DFT results

When HfZn in Pm-3m is calculated with WC, the cell volume V is 34.70 Å³ and the number of atoms in the cell is 2.
When Rb₃SrCa₂Cl₉ in P-3m1 is calculated with r2SCAN+rVV10, the conventional cell volume (15 atoms) is 478.4 Å³ and the volume per atom is 31.89 Å³.